First-principles data

lithium metatitanate in C2/c, no. 15 by r²SCAN+U → volumetric specific heat at 298 K from r2SCAN+U harmonic phonons 3.53 MJ/(m³·K)